DFT results

crystal & theory & smallest cross-interface atomic separation [Å] \\
\hline
ZrO2(111) [Fm-3m] covered by RuAl(111) [Pm-3m] & r2SCAN+rVV10 & 1.86 \\